{"compound": "LiCuAsP3", "space_group": "P-1", "system": "temperature: 600, bands: hse06, carriers: holes, doping: 19", "method": "strained cells' stresses (r2SCAN+rVV10)", "longitudinal elastic modulus (AMSET input) [GPa]": 117}
{"compound": "rhombohedral CsInI₂", "space_group": "R-3m", "system": "temperature: 600, bands: hse06, carriers: electrons, doping: 19", "method": "strained cells' stresses (r2SCAN+rVV10)", "longitudinal elastic modulus (AMSET input) [GPa]": 21}
{"compound": "cubic Sn₃As₄", "space_group": "P-43m", "system": "temperature: 900, bands: hse06, carriers: electrons, doping: 19", "method": "strained cells' stresses (r2SCAN)", "longitudinal elastic modulus (AMSET input) [GPa]": 76}
{"compound": "tetragonal Tl₂HgSnSe₄", "space_group": "I-42m", "method": "strained cells' stresses (r2SCAN+rVV10)", "longitudinal elastic modulus (AMSET input) [GPa]": 51}
{"compound": "tetragonal BeGeN₂", "space_group": "P4₁2₁2", "method": "strained cells' stresses (r2SCAN)", "longitudinal elastic modulus (AMSET input) [GPa]": 369}
{"compound": "ZrSnTe4", "space_group": "Cmc21", "method": "strained cells' stresses (r2SCAN)", "longitudinal elastic modulus (AMSET input) [GPa]": 35}
{"compound": "rhombohedral MgCd₃Te₈", "space_group": "R-3", "system": "temperature: 900, bands: hse06, carriers: electrons, doping: 19", "method": "strained cells' stresses (r2SCAN+rVV10)", "longitudinal elastic modulus (AMSET input) [GPa]": 73}
{"compound": "Tl3VSe4", "space_group": "I-43m", "method": "strained cells' stresses (r2SCAN+rVV10)", "longitudinal elastic modulus (AMSET input) [GPa]": 40}
{"compound": "PbSnS2", "space_group": "P21/m", "system": "temperature: 600, bands: hse06, carriers: electrons, doping: 19", "method": "strained cells' stresses (r2SCAN+rVV10)", "longitudinal elastic modulus (AMSET input) [GPa]": 62}
{"compound": "Sr3Ga2P4", "space_group": "C2/c", "method": "strained cells' stresses (r2SCAN+U)", "longitudinal elastic modulus (AMSET input) [GPa]": 96}
{"compound": "monoclinic AgZnInTe₃", "space_group": "Cm", "method": "strained cells' stresses (r2SCAN+rVV10)", "longitudinal elastic modulus (AMSET input) [GPa]": 68}
{"compound": "orthorhombic bismuth(III) selenide", "method": "strained cells' stresses (r2SCAN+rVV10)", "longitudinal elastic modulus (AMSET input) [GPa]": 50}